First-principles data

PaTaTc2 (space group Fm-3m) was studied in PBEsol, quasi-harmonic to first order, at constant pressure, where its Cp at 300 K (PBEsol) equals 100.0 J/(mol K).